First-principles data

Q: What does r2SCAN+rVV10 give for CsMnS3Y in Cmcm, orthorhombic?
A: The maximum integrated spin magnetization within an atomic sphere is 4.00 μB.

Task: estimate the SevenNet-l3i5 (machine-learned potential) result for CdSe4Te2Zn5 in P31m, trigonal.
Answer: c44 15.39 GPa, Poisson's ratio (Voigt–Reuss–Hill average) 0.337, polycrystalline longitudinal elastic wave velocity vl 3.757 km s⁻¹, aggregate shear-wave velocity VS 1.864 km s⁻¹ and Debye temperature ΘD from the average sound velocity 208.6 K

Task: estimate the r²SCAN result for Ba5Ge3 in I4/mcm, tetragonal.
Answer: formation enthalpy -0.64 eV per atom

Q: What does r²SCAN give for GePdSc2 in Fm-3m, cubic?
A: The DOS at EF is 0.53 per eV per atom.

Task: estimate the PET-MAD-S 1.6 (machine-learned potential) result for GeLaRu2Si in I4mm, tetragonal ((001) biaxial strain, ε = +2.25%).
Answer: atomic volume 18.7 Å^3/atom

Q: What does r2SCAN+U give for the (1 -1 0) F6SrV surface in P-1, triclinic (top layer F, then F and F)?
A: The μ_loc (topmost V atoms) is 0.77 μB.

Q: What does r2SCAN and r2SCAN+rVV10 give for BaP2SrZn in Cmc2_1, orthorhombic (remark: signs depend on the cell's orientation)?
A: The electronic contribution to the electro-optic coefficient r33 is 0.36 pm/V, the electronic contribution to the electro-optic coefficient r23 is 0.54 pm/V, the electronic contribution to the electro-optic coefficient r13 is -0.11 pm/V, the electronic contribution to the electro-optic coefficient r51 is -0.11 pm/V and the electronic contribution to the electro-optic coefficient r42 is 0.53 pm/V.

Q: What does r2SCAN with spin–orbit coupling give for AgCN in R3m?
A: The spin splitting ΔEVB is 0.00 meV, the spin-orbit-induced spin splitting in the conduction band is 0.00 meV and the conduction band spin splitting parameter αc is 0.07 eV Å.

Task: estimate the r²SCAN result for O13P4Sr3 in P-1, triclinic.
Answer: one-dimensional r.m.s. amplitude of vibration of strontium atoms at 298 K 0.097 angstrom, one-dimensional r.m.s. amplitude of vibration of phosphorus atoms at 298 K 0.082 angstrom and one-dimensional r.m.s. amplitude of vibration of oxygen atoms at 298 K 0.112 angstrom

Task: estimate the r2SCAN+rVV10 result for C4H8N10O6 in P-1, triclinic.
Answer: 2p-projected electron count per C site in the occupied bands 2.4, barycentre of the filled part of the C 2p band referenced to the valence band edge Ev -5.60 eV, 1s-projected electron count per H site in the occupied bands 0.5, barycentre of the filled part of the H 1s band referenced to the valence band edge Ev -7.43 eV, 2p-projected electron count per O site in the occupied bands 4.3 and barycentre of the filled part of the O 2p band referenced to the valence band edge Ev -3.63 eV

Task: estimate the r²SCAN result for O6PtSr2Zn in C2/m, monoclinic.
Answer: 3d-projected electron count per Zn site in the occupied bands 9.9, centre of gravity of the occupied Zn 3d states with respect to the Fermi energy -4.87 eV, 5d-projected electron count per Pt site in the occupied bands 7.1, centre of gravity of the occupied Pt 5d states with respect to the Fermi energy -5.19 eV, 2p-projected electron count per O site in the occupied bands 5.1 and centre of gravity of the occupied O 2p states with respect to the Fermi energy -2.58 eV

Q: What does r2SCAN with spin–orbit coupling give for p-type conduction in O5Se2Sr in P-1, triclinic (remark: The holes are so heavy that they may hop rather than move in bands, which the calculation assumes)?
A: The S (300 K, doping 1e+18 cm⁻³) is 676 μV K⁻¹, the S (300 K, doping 1e+19 cm⁻³) is 477 μV K⁻¹, the S (300 K, doping 1e+20 cm⁻³) is 280 μV K⁻¹ and the S (300 K, doping 1e+21 cm⁻³) is 90 μV K⁻¹.

Task: estimate the r2SCAN+rVV10 result for BiCa2LaN in P4/mmm, tetragonal.
Answer: Vzz(N) -3.04 ×10²¹ V/m², asymmetry parameter η of the N EFG tensor 0.00, magnitude of e²qQ/h at the N site 1.50 MHz and highest N NQR frequency 1.13 MHz

Q: What does r2SCAN+rVV10 give for Ca2S4SnSr in P2/m, monoclinic?
A: The 11 component of the elastic stiffness tensor in Voigt notation is 103 GPa, the 12 component of the elastic stiffness tensor in Voigt notation is 31.4 GPa, the 13 component of the elastic stiffness tensor in Voigt notation is 44.3 GPa, the 22 component of the elastic stiffness tensor in Voigt notation is 106 GPa, the 23 component of the elastic stiffness tensor in Voigt notation is 41.9 GPa and the 33 component of the elastic stiffness tensor in Voigt notation is 99.1 GPa.

Q: What does r²SCAN give for Ni2GaSi in P4/mmm?
A: The absorption cross section per unit volume of a small sphere in water from 400 to 700 nm is 18 μm²/μm³ and the absorption cross section per unit volume of a small sphere in water from 700 to 1350 nm is 6.4 μm²/μm³.

Q: What does r²SCAN give for La2Cu4GaSn3 in P-4m2?
A: The Vzz(La) is 5.03 ×10²¹ V/m², the asymmetry parameter η of the La EFG tensor is 0.33, the magnitude of e²qQ/h at the La site is 25.1 MHz, the highest La NQR frequency is 5.31 MHz, the Vzz(Ga) is -7.34 ×10²¹ V/m² and the asymmetry parameter η of the Ga EFG tensor is 0.00.

Task: estimate the r²SCAN result for La5PdZn4 in P4/mmm.
Answer: formation enthalpy -0.42 eV per atom

Task: estimate the r2SCAN with HSE06 band edges result for carbon on the oxygen site in xenotime O4PTb (growth conditions giving the lowest defect formation energy) (remark: further charges may be stable).
Answer: defect formation energy E^f for a mid-gap Fermi level 4.33 eV

Q: What does HSE give for Ho6WO12 in R-3 (remark: 4f levels left out)?
A: The calculated Eg^dir is 4.51 eV, the bandgap calculated with spin–orbit coupling (SOC) is 4.33 eV and the calculated minimum vertical band gap in the presence of SOC is 4.39 eV.

Q: What does r²SCAN give for Al2BaMgZn2 in P-3m1, trigonal?
A: The ħω_p (intraband, unscreened) is 4.41 eV, the smallest principal value of unscreened ħω_p is 3.77 eV, the lowest plasmon excitation energy is 10.81 eV, the solar-weighted absorptance of an optically thick sample is 39 %, the visible light transmittance of a 10 nm film is 14 % and the width of the hyperbolic frequency range is 0.00 eV.

Q: What does r²SCAN give for CoCu2Pt in P4mm, tetragonal?
A: The bulk modulus B0 is 187 GPa.

Task: estimate the r2SCAN+rVV10 result for Bi2Ga2Rb in I4/mmm, tetragonal.
Answer: DOS at EF 0.13 per eV per atom

Task: estimate the r2SCAN+rVV10 result for LaPS4 in I4_1/acd, tetragonal (at a temperature of 600 K).
Answer: phonon frequency below which 50% of the heat is carried for a grain size of 100 nm 34 cm⁻¹ and phonon frequency below which 90% of the heat is carried for a grain size of 100 nm 74 cm⁻¹

Task: estimate the r²SCAN result for Si3Y2 in Fdd2, orthorhombic.
Answer: DOS within ~0.2 eV of EF 0.385 states/eV per atom

Task: estimate the r2SCAN, at 300 K with vibrations result for Co7Ni2 in Cmcm.
Answer: equilibrium volume at 300 K (r2SCAN + phonons) 10.74 Å^3/atom

Q: What does r2SCAN with spin–orbit coupling give for Co2NiO6 in C2/m, monoclinic?
A: The orbital moment of Co with magnetisation in the [0.56 1 −0.52] direction is 0.026 μB and the orbital moment of Co with magnetisation in the [−0.04 1 0.20] direction is 0.045 μB.

Task: estimate the r²SCAN result for O12Sc4Zr3 in P-1, triclinic (at a temperature of 300 K).
Answer: cubic-to-harmonic force ratio in percent at classical thermal displacements 13, four-phonon percentage of the total scattering rate of heat-carrying phonons 14 and 100 × κC/(κP + κC) 27

Task: estimate the r²SCAN result for LaY15O24 in C2 (remark: signs depend on the cell's orientation).
Answer: electro-optic coefficient r41 0.03 pm/V and electro-optic coefficient r52 -0.01 pm/V

Q: What does r²SCAN give for AlGaPtRh in P4mm, tetragonal?
A: The DOS at EF is 0.38 per eV per atom.

Task: estimate the r2SCAN+rVV10 result for SrIn(BF4)F2 in P1.
Answer: shear modulus G 6.4 GPa, Young's modulus of elasticity 17.1 GPa, negative ratio of transverse to axial strain 0.33, mass density 3.60 g cm⁻³, bulk modulus −V(∂P/∂V) 15.5 GPa and elastic anisotropy index Aᵁ 5.2

Task: estimate the r2SCAN+U shifted to the HSE06 gap result for MgInMoO4 in Imma.
Answer: calculated absorption onset relative to the band gap 1.37 eV, direct absorption edge (α = 10 μm⁻¹) 4.34 eV, direct contribution to the absorption coefficient at 589 nm 0.00 per μm and ideal PCE at 0.5 μm absorber thickness (direct transitions only) 3.0 %

Q: What does HSEsol give for Mg24PbTe32Zn7 in P-43m, cubic?
A: The formation enthalpy is -0.88 eV per atom.